With HSE, we obtain for monoclinic Mg2ZnC3N6 (space group C2/m, no. 12) (under 16 GPa pressure) a lattice constant a of 5.318 Å, a lattice constant b of 9.320 Å, a lattice constant c of 4.651 Å, a density of 3.460 g/cm³ and a mean distance to the nearest neighbour of 1.427 Å. With GGA-PBEsol, we obtain for cubic ordered Mg0.75Zn0.25O (space group P-43m, no. 215) (under 16 GPa pressure) a volume of 10.7 Å³/atom. With r²SCAN+rVV10, we obtain for triclinic C14H13N3O8 (space group P-1, no. 2) a nearest neighbours (C–C) of 1.38 Å. Calculations on NbWSe2Te2 (space group P3m1) with r²SCAN+rVV10 yield a lowest optical phonon at the zone centre (negative if imaginary) of 20.18 cm⁻¹.